{"formula": "LaYCo3", "sg": "Cmcm", "xc": "r2SCAN", "hull distance [meV atom⁻¹]": 88, "cohesion energy [eV/atom]": 4.48, "DOS at the Fermi level [per eV per atom]": 0.38, "unrenormalised electronic heat capacity coefficient [mJ/(mol K²)]": 4.45, "theoretical density [g/cm^3]": 6.69}
{"formula": "Sc5CuIn3", "sg": "P63/mcm", "xc": "r2SCAN", "hull distance [meV atom⁻¹]": 37, "cohesion energy [eV/atom]": 3.91, "DOS at the Fermi level [per eV per atom]": 0.77, "unrenormalised electronic heat capacity coefficient [mJ/(mol K²)]": 16.29, "theoretical density [g/cm^3]": 5.28}
{"formula": "BaMg2Zn6", "sg": "Immm", "xc": "r2SCAN", "hull distance [meV atom⁻¹]": 84, "cohesion energy [eV/atom]": 1.72, "DOS at the Fermi level [per eV per atom]": 0.42, "unrenormalised electronic heat capacity coefficient [mJ/(mol K²)]": 8.91, "theoretical density [g/cm^3]": 5.00}
{"formula": "MnS₄Ti₂", "sg": "#12", "xc": "r2SCAN", "hull distance [meV atom⁻¹]": 5, "cohesion energy [eV/atom]": 4.97, "DOS at the Fermi level [per eV per atom]": 0.25, "unrenormalised electronic heat capacity coefficient [mJ/(mol K²)]": 4.06, "theoretical density [g/cm^3]": 3.73}
{"formula": "AlGa₂O₆Sc", "sg": "#15", "xc": "r2SCAN", "molar heat capacity at constant volume at 50 K [J/(mol K)]": 15, "molar heat capacity at constant volume at 100 K [J/(mol K)]": 58, "molar heat capacity at constant volume at 200 K [J/(mol K)]": 133, "molar heat capacity at constant volume at 298 K [J/(mol K)]": 178, "molar heat capacity at constant volume at 600 K [J/(mol K)]": 227, "molar heat capacity at constant volume at 1000 K [J/(mol K)]": 241}
{"formula": "Ca₃Pd₂Zn₉", "sg": "#71", "xc": "r2SCAN, harmonic", "ω_upper/ω_lower of the lowest phonon gap (r2SCAN, 1 if none)": 1, "zero-point vibrational energy (ZPVE) from the r2SCAN meta-GGA [meV atom⁻¹]": 25.0, "S_vib(298 K, r2SCAN) [J/(mol K)]": 536}
{"formula": "AlBaMg₁₁", "sg": "#12", "xc": "r2SCAN", "hull distance [meV atom⁻¹]": 11, "cohesion energy [eV/atom]": 1.94, "DOS at the Fermi level [per eV per atom]": 0.40, "unrenormalised electronic heat capacity coefficient [mJ/(mol K²)]": 12.2, "theoretical density [g/cm^3]": 2.24}
{"formula": "PtSbYb", "sg": "#216", "xc": "r2SCAN", "hull distance [meV atom⁻¹]": 5, "cohesion energy [eV/atom]": 4.56, "DOS at the Fermi level [per eV per atom]": 1.65, "unrenormalised electronic heat capacity coefficient [mJ/(mol K²)]": 11.67, "theoretical density [g/cm^3]": 11.48, "ΔEf with SOC [eV/atom]": -1.150, "observed": "Sommerfeld coefficient 9000 mJ/(mol K²) (half-Heusler, approximate low-temperature value)"}
{"formula": "Al₇CoTi₂W₂", "sg": "#44", "xc": "PBEsol+DMFT", "Sommerfeld constant [mJ/(mol K²)]": 25.01}
{"formula": "Al₃Co₈Fe₄Si", "sg": "#166", "xc": "r2SCAN", "hull distance [meV atom⁻¹]": 0.0, "cohesion energy [eV/atom]": 4.91, "DOS at the Fermi level [per eV per atom]": 0.17, "unrenormalised electronic heat capacity coefficient [mJ/(mol K²)]": 6.6, "theoretical density [g/cm^3]": 7.43}
{"formula": "Ir₃ScSi₇", "sg": "#167", "xc": "r2SCAN", "hull distance [meV atom⁻¹]": 0.0, "cohesion energy [eV/atom]": 5.99, "DOS at the Fermi level [per eV per atom]": 0.04, "unrenormalised electronic heat capacity coefficient [mJ/(mol K²)]": 1.0, "theoretical density [g/cm^3]": 8.36, "ΔEf with SOC [eV/atom]": -0.706, "observed": "density 8.403 g/cm³ (from lattice constants, X-ray diffraction)"}
{"formula": "Ga₂La₈Si", "sg": "#12", "xc": "r2SCAN", "hull distance [meV atom⁻¹]": 47, "cohesion energy [eV/atom]": 4.19, "DOS at the Fermi level [per eV per atom]": 0.92, "unrenormalised electronic heat capacity coefficient [mJ/(mol K²)]": 23.8, "theoretical density [g/cm^3]": 6.33}
{"formula": "GeRh₄Sb₃", "sg": "#6", "xc": "a learned potential, harmonic, on a structure that the potential relaxed and DFT didn't", "edge ratio ν_high/ν_low of the lowest-lying vibrational band gap predicted by an ML potential (1 for a gapless spectrum)": 1, "zero-point vibrational energy (ZPVE) from a machine-learning interatomic potential [meV atom⁻¹]": 29.8, "S_vib (298 K, MLIP) [J/(mol K)]": 270.4}
{"formula": "La₃OPSb", "sg": "#11", "xc": "r2SCAN+rVV10", "hull distance [meV atom⁻¹]": 45, "cohesion energy [eV/atom]": 5.80, "DOS at the Fermi level [per eV per atom]": 0.42, "unrenormalised electronic heat capacity coefficient [mJ/(mol K²)]": 6.00, "theoretical density [g/cm^3]": 5.57, "ΔEf with SOC [eV/atom]": -2.154}
{"formula": "AlIn₄Ti₅", "sg": "#123", "xc": "PBEsol+DMFT", "Sommerfeld constant [mJ/(mol K²)]": 32.89}
{"formula": "Ti3Cu4Al2", "sg": "P-3m1", "case": "(11-20) surface, 4.2 Å film", "xc": "PBEsol+DMFT", "Sommerfeld constant [mJ/(mol K²)]": 43.308}
{"formula": "B2 RhAl", "sg": "Pm-3m", "xc": "PBEsol+DMFT", "Sommerfeld constant [mJ/(mol K²)]": 1.184}
{"formula": "AlMnPt", "sg": "#194", "xc": "r2SCAN, harmonic", "ω_upper/ω_lower of the lowest phonon gap (r2SCAN, 1 if none)": 1.25, "zero-point vibrational energy (ZPVE) from the r2SCAN meta-GGA [meV atom⁻¹]": 34.0, "S_vib(298 K, r2SCAN) [J/(mol K)]": 99.3}
{"formula": "Cr₂VW", "sg": "#225", "xc": "PBEsol", "lowest optical-branch frequency at the BZ center (negative for an imaginary mode) [cm-1]": 236.7, "mean linear expansion coefficient α at 300 K [ppm/K]": 5.603, "Grüneisen γ(300 K)": 1.555, "Cp at 300 K [J/(mol K)]": 91.20, "S(298.15 K) [J/(mol K)]": 98.08}
{"formula": "O₈TlV₂W", "sg": "#12", "xc": "r2SCAN+U", "hull distance [meV atom⁻¹]": 53, "DOS at the Fermi level [per eV per atom]": 0.08, "unrenormalised electronic heat capacity coefficient [mJ/(mol K²)]": 2.2, "theoretical density [g/cm^3]": 5.05, "total DOS at the Fermi energy calculated with SOC [per eV per atom]": 0.08}
{"formula": "Ge₂Hf₆Ni", "sg": "#189", "xc": "PBEsol+DMFT", "Sommerfeld constant [mJ/(mol K²)]": 18.954}
{"formula": "Al4NiZn3", "sg": "P4/mmm", "xc": "PBEsol+DMFT", "Sommerfeld constant [mJ/(mol K²)]": 7.296}
{"formula": "BiCa₂NSr", "sg": "#123", "xc": "r2SCAN+rVV10", "molar heat capacity at constant volume at 50 K [J/(mol K)]": 41.5, "molar heat capacity at constant volume at 100 K [J/(mol K)]": 77.5, "molar heat capacity at constant volume at 200 K [J/(mol K)]": 106.0, "molar heat capacity at constant volume at 298 K [J/(mol K)]": 115.5, "molar heat capacity at constant volume at 600 K [J/(mol K)]": 122.0, "molar heat capacity at constant volume at 1000 K [J/(mol K)]": 124.0}
{"formula": "N₄PuU₃", "sg": "#65", "xc": "r2SCAN", "hull distance [meV atom⁻¹]": 8, "cohesion energy [eV/atom]": 6.38, "DOS at the Fermi level [per eV per atom]": 0.64, "unrenormalised electronic heat capacity coefficient [mJ/(mol K²)]": 12.00, "theoretical density [g/cm^3]": 14.14, "ΔEf with SOC [eV/atom]": -1.577}
{"formula": "SbVZr₂", "sg": "#123", "case": "at the lattice parameters of Zr₂NbSb", "xc": "PBEsol+DMFT", "Sommerfeld constant [mJ/(mol K²)]": 13.132}
{"formula": "Al₅IrPa", "sg": "#123", "xc": "r2SCAN", "hull distance [meV atom⁻¹]": 0.0, "cohesion energy [eV/atom]": 5.10, "DOS at the Fermi level [per eV per atom]": 0.65, "unrenormalised electronic heat capacity coefficient [mJ/(mol K²)]": 10.71, "theoretical density [g/cm^3]": 7.25, "ΔEf with SOC [eV/atom]": -0.616}
{"formula": "PtSc6S4", "sg": "Cmcm", "xc": "r2SCAN", "hull distance [meV atom⁻¹]": 8, "cohesion energy [eV/atom]": 5.61, "DOS at the Fermi level [per eV per atom]": 0.45, "unrenormalised electronic heat capacity coefficient [mJ/(mol K²)]": 11.6, "theoretical density [g/cm^3]": 4.79, "ΔEf with SOC [eV/atom]": -1.821}
{"formula": "FeIr₃Ru", "case": "(001)-oriented film, thickness t ≈ 10 Å (ordered-cell indices)", "xc": "PBEsol+DMFT", "Sommerfeld constant [mJ/(mol K²)]": 22.125}
{"formula": "Hf₂NTiZr", "sg": "#123", "xc": "r2SCAN", "hull distance [meV atom⁻¹]": 117, "cohesion energy [eV/atom]": 6.33, "DOS at the Fermi level [per eV per atom]": 0.97, "unrenormalised electronic heat capacity coefficient [mJ/(mol K²)]": 11.45, "theoretical density [g/cm^3]": 9.81, "ΔEf with SOC [eV/atom]": -0.756}
{"formula": "Au₄CaPd", "sg": "#216", "xc": "r2SCAN", "hull distance [meV atom⁻¹]": 51, "cohesion energy [eV/atom]": 3.75, "DOS at the Fermi level [per eV per atom]": 0.23, "unrenormalised electronic heat capacity coefficient [mJ/(mol K²)]": 3.24, "theoretical density [g/cm^3]": 13.39, "ΔEf with SOC [eV/atom]": -0.448}
{"formula": "MoAgCl6", "sg": "R-3", "xc": "PBEsol+DMFT", "Sommerfeld constant [mJ/(mol K²)]": 39.600}
{"formula": "O₁₉Os₆Yb₄", "sg": "#197", "xc": "r2SCAN", "hull distance [meV atom⁻¹]": 27, "cohesion energy [eV/atom]": 5.72, "DOS at the Fermi level [per eV per atom]": 0.83, "unrenormalised electronic heat capacity coefficient [mJ/(mol K²)]": 56.8, "theoretical density [g/cm^3]": 10.02, "ΔEf with SOC [eV/atom]": -1.915}